First-principles data

Task: estimate the r²SCAN result for ordered W0.5Mo1.5N3 (P6_3/mcm) (face: (0 0 1), rich: N).
Answer: E_surf of the energetically preferred (001) termination in the N-rich limit 2.25 J/m²